First-principles data

rhombohedral MgZrN2 (R-3m) by r²SCAN → cell volume (hexagonal axes, 12 atoms) 137.6 Å³
hexagonal Mg2Bi (P6/mmm) by GGA-PBE → cell volume (Z = 1) 78.68 Å³
cubic Sr6In2NF (Fm-3m) by r2SCAN+rVV10 → cell volume 1164 Å³, number of atoms in the cell 40
trigonal PdNi (P3m1) by MEAM (force field) → cell volume (Z = 2) 52.41 Å³
LaGeS3 (P21/c) by r²SCAN → cell volume (Z = 4) 482.4 Å³
BaRhSbO6 (P312) by DFT-LDA → cell volume (9 atoms) 133.4 Å³, volume per atom 14.82 Å³
HfSnF8 (C2/c) by r2SCAN+rVV10 → cell volume 511.2 Å³, number of atoms in the cell 40
monoclinic ZrO2 (C2/m) by DFT-LDA → cell volume 346.5 Å³, number of atoms in the cell 24